* Ir(001) on YVO4(100) (zircon structure): r2SCAN+rVV10 (remark: this method failed a lab check: a work of adhesion's change between two substrates) work of interfacial separation per unit area 1.12 J/m2, adhesion work (no more than twice the surface energy of the metal) 1.12 J/m2, Young–Dupré contact angle 133 degrees